Calculated properties

compound & symmetry & theory & states at Fermi level with spin-orbit coupling [per eV per atom] \\
\hline
Cu6ZnSn & P-6m2 & r²SCAN & 0.31 \\